HSE06+D3 run on BSb (F-43m) finished: average volume per atom = 17.2 Å³ per atom
r²SCAN+rVV10 shifted to the HSE06 gap run on orthorhombic Sr2MgBiP (Cmc21) finished: refractive index extrapolated to infinite wavelength = 2.92, electronic part of the relative permittivity (εel) = 8.52, refractive index n (λ = 589 nm) = 3.58, birefringence Δn at long wavelengths = 0.086, birefringence Δn at 589 nm = 0.263, direct optical absorption onset E_onset at 1 μm⁻¹ = 1.85 eV
r²SCAN with HSE06 band edges run on orthorhombic SnGeO4 (Cmmm), N_O defect, 4h position, fractional coordinates 0.21, 0, 0.5, optimal growth conditions for forming this defect (remark: further charges may be stable) finished: E_f(q = 0, EF = E_VBM) = 2.77 eV, E_f(q = -1, EF = E_VBM) = 5.06 eV
r²SCAN+rVV10 with HSE06 band edges run on GaSb(100)/HgF2(100) stack finished: valence band offset Ev(film) − Ev(substrate) = 2.15 eV, conduction band offset Ec(film) − Ec(substrate) = 0.278 eV
r²SCAN+U run on triclinic FeRh15O24 (P1) finished: modulus of rigidity = 119 GPa, modulus of elasticity = 309 GPa
DFT-r2SCAN run on NiRu3P4 (Pm) finished: second-order elastic constant C11 = 397 GPa, second-order elastic constant C12 = 109 GPa, second-order elastic constant C13 = 125 GPa, second-order elastic constant C22 = 298 GPa, second-order elastic constant C23 = 165 GPa, second-order elastic constant C33 = 334 GPa
r²SCAN with spin–orbit coupling run on orthorhombic VFeCoIr (Pmmm) finished: orbital moment μL of Co for b-axis magnetisation = 0.060 μ_B
DFT-r2SCAN run on AlN, Co_i migration, q=0, unpaired electrons: 1 (remark: The lowest form's or the saddle's largest moves, in the smaller cell and then in HSE06, add up to over 0.8 Å, so HSE06's value is less sure) finished: Em in the (0 0 1) plane = 0.80 eV, activation barrier for 3D migration (upper bound) = 2.03 eV